Simulation summary

tetragonal MnBe12 (I4/mmm); r2SCAN meta-GGA (remark: metallic, and in good metals electrons carry most of the heat); K/G 0.90; longitudinal wave velocity 10.7 km/s; speed of sound (transverse waves) 7.19 km/s; Debye-averaged speed of sound 7.85 km/s; θD 1158 K; minimum lattice thermal conductivity κ_min 3.4 W m-1 K-1
monoclinic Ca4RhPt (C2/c); r2SCAN meta-GGA (remark: metallic, and in good metals electrons carry most of the heat); K/G 2.22; longitudinal wave velocity 3.72 km/s; speed of sound (transverse waves) 1.97 km/s; Debye-averaged speed of sound 2.21 km/s; θD 219 K; minimum lattice thermal conductivity κ_min 0.48 W m-1 K-1
Fe3Ni3Si2 (Pmmm); r2SCAN meta-GGA (remark: metallic, and in good metals electrons carry most of the heat); K/G 2.56; longitudinal wave velocity 6.36 km/s; speed of sound (transverse waves) 3.23 km/s; Debye-averaged speed of sound 3.62 km/s; θD 484 K; minimum lattice thermal conductivity κ_min 1.4 W m-1 K-1
SrPtF6 (P-31c); r2SCAN meta-GGA; K/G 3.22; longitudinal wave velocity 2.21 km/s; speed of sound (transverse waves) 1.03 km/s; Debye-averaged speed of sound 1.16 km/s; θD 139 K; minimum lattice thermal conductivity κ_min 0.38 W m-1 K-1